DFT results

## ThPa3C4 in #65, spin-orbit: if heavy
Eliashberg theory (on r2SCAN's linear response, with PBEsol's spin-orbit correction) results
T_c from the isotropic Eliashberg equations using r2SCAN with any SOC correction applied: 10.5 K
r2SCAN superconducting critical temperature from the anisotropic Eliashberg equations with any spin–orbit coupling (SOC) correction applied: 13.6 K
electron-phonon mass enhancement parameter λ at the r2SCAN level, after any spin-orbit coupling correction: 0.83
r2SCAN logarithmically averaged phonon energy ħω_log, with the spin-orbit coupling correction if any: 23.2 meV
r2SCAN electronic specific heat coefficient γ, including any spin-orbit correction: 30.27 mJ/(mol K²)
intrinsic London penetration depth from r²SCAN, with any correction for spin-orbit coupling: 70 nm

## Sc8CO7 in Fm-3m, spin-orbit: if heavy
isotropic Eliashberg theory in r2SCAN results
T_c from the isotropic Eliashberg equations using r2SCAN with any SOC correction applied: 5.8 K

## ScTe in P4/nmm, spin-orbit: if heavy
Eliashberg theory (on r2SCAN's linear response, with PBEsol's spin-orbit correction) results
T_c from the isotropic Eliashberg equations using r2SCAN with any SOC correction applied: 2.9 K
r2SCAN superconducting critical temperature from the anisotropic Eliashberg equations with any spin–orbit coupling (SOC) correction applied: 3.3 K
total EPC strength: 0.75
r2SCAN logarithmically averaged phonon energy ħω_log, with the spin-orbit coupling correction if any: 8.9 meV
r2SCAN electronic specific heat coefficient γ, including any spin-orbit correction: 5.36 mJ/(mol K²)
intrinsic London penetration depth from r²SCAN, with any correction for spin-orbit coupling: 78 nm

## Nb4CAs3 in #194, spin-orbit: if heavy
isotropic Eliashberg theory in r2SCAN results
T_c from the isotropic Eliashberg equations using r2SCAN with any SOC correction applied: 0.0 K